- rhombohedral TiW$_3$ (R$\bar{3}$m): r²SCAN (remark: the magnetic order is undecided) net magnetic moment μ 0.0 Bohr magnetons per atom
- TlAuS (Pmma): HSE calculated smallest direct band-gap energy E$_g$,dir 0.88 eV, calculated E$_g$ (with SOC) 0.00 eV
- hexagonal FePd$_5$ (P$\bar{6}$2m): r²SCAN linear strain along a (%) per 1% increase in volume 0.33, percent change in lattice parameter c per 1% change in volume 0.33
- Ca2NiFeO6 (C2/m): r2SCAN+U bare plasma frequency ω$_{pl}$ 2.62 eV, root mean square (RMS) electron velocity on the Fermi surface 3.81 ×10⁵ m/s, ρ$_0$ × λ 28.9 ×10⁻¹⁶ Ω m², minimum plasma frequency 2.26 eV, ħω_p (max) 2.86 eV, product of bulk resistivity and mean free path (ρ$_{0λ}$) along the optimal axis 25.8 ×10⁻¹⁶ Ω m²
- monoclinic NaAgUS$_3$ (P2$_1$/m): r²SCAN μ_0M_s 0.16 T
- tetragonal CoPt$_5$As (P4/mmm): r²SCAN (remark: metallic, and in good metals electrons carry most of the heat) Pugh's ductility index (B/G) 2.86, compressional wave velocity 4.33 km s⁻¹, transverse wave speed c$_T$ 2.12 km s⁻¹, average speed of sound 2.38 km s⁻¹, Debye temperature θ$_D$ 283 K, minimum phonon thermal conductivity 0.76 W/(m K)
- trigonal CsV(SO$_4$)$_2$ (P$\bar{3}$), at a temperature of 300 K: r2SCAN+U lattice thermal conductivity (k$_L$) 1.9 W/(m K), isochoric heat capacity Cv 1.78 MJ/(m³ K)
- trigonal HfTi$_3$Mn$_8$ (P3m1): r²SCAN N(E$_F$) with SOC 0.54 per eV per atom, E$_{coh}$ with spin-orbit coupling 3.96 eV atom⁻¹